According to r²SCAN, CdSiSbAs in I2_12_12_1, #24 has a calculated band gap of 0.49 eV.
At the HSE06+SOC level, GdSH in P4/nmm, #129 shows a calculated band gap of 0.32 eV.